Computed values

According to GGA-PBEsol, Re2BC (space group P-3m1) (rich: C) has a surface formation energy of the most favourable termination of the easiest face at the C-rich extreme of 3.74 J/m^2 and a work function Φ for the most stable facet and termination at the C-rich limit of 5.25 eV.